Compound & Symmetry & System & Theory & Remark & Result \\
\hline
CaCeCuS4 & P21/m & - & DFT-r2SCAN & - & field gradient Vzz (Ca) 0.83 ×10²¹ V/m²; field gradient's asymmetry (Ca) 0.57; quadrupole coupling size (Ca) 0.819 MHz; highest NQR line (Ca) 0.170 MHz; field gradient Vzz (Cu) -4.25 ×10²¹ V/m²; field gradient's asymmetry (Cu) 0.88 \\
YNiSb (110) [F-43m] covered by BP (110) [F-43m] & - & - & r2SCAN+rVV10 with HSE06 band edges & - & valence offset (film less substrate) -0.32 eV; conduction offset (film less substrate) 1.23 eV \\
Ti2TaV3C4 & P-3m1 & at 8 GPa & HISS & doubtful: the cell isn't fully relaxed & net moment 0.3 μB per atom \\
Y4Mo2Ga3C3 & C2/c & - & DFT-r2SCAN & - & band centre from the Fermi level (filled shells, Ga 4p) -2.42 eV; electrons per atom (filled shells, C 2p) 3.2; band centre from the Fermi level (filled shells, C 2p) -3.23 eV \\